At the r²SCAN+D3(BJ)-ATM level, HgMg4O6Zn (C2/m) shows a unit cell volume (24 atoms) of 245.9 Å³.

At the optB86b-vdW level, C2CrTa (P4/mmm) shows a unit cell volume of 40.84 Å³ and a number of atoms in the cell of 4.